crystal  symmetry  case  theory  remark  result
NaC3H2O3N3·H2O  P-1  electron transport  r2SCAN with spin–orbit coupling  The electrons are so heavy that they may hop rather than move in bands, which the calculation assumes  peak relaxation-time-normalized power factor at room temperature 4.9 ×10¹⁰ W/(m K² s); peak relaxation-time-normalized power factor at 600 K 6.0 ×10¹⁰ W/(m K² s); peak relaxation-time-normalized power factor at 900 K 6.7 ×10¹⁰ W/(m K² s)
ZnMnGa4Se8  P-4  at 600 K  r2SCAN+rVV10  -  phonon thermal conductivity 3.1 W/m-K; kL (no isotope scattering) 3.2 W/m-K; phonon thermal conductivity κph in grains of size 100 nm 2.0 W/m-K; phononic thermal diffusivity 1.8 mm²/s; CV 1.69 MJ/(m³ K); heat-capacity-weighted phonon–phonon linewidth in per cent of frequency 1.9
CaZrO3  R3c  -  DFT (r2SCAN)  signs depend on the cell's orientation  piezoelectric matrix element d15 (strain-charge form) 15.6 pC/N; piezoelectric matrix element d22 (strain-charge form) 2.9 pC/N; piezoelectric matrix element d31 (strain-charge form) -2.8 pC/N; piezoelectric matrix element d33 (strain-charge form) 11.9 pC/N
Ca2ZnCrN4  Pmn2_1  -  DFT (r2SCAN)  -  electron effective mass along a 0.74 m_e; c-axis electron effective mass 1.0 m_e; electron effective mass me* along the b direction 6.2 m_e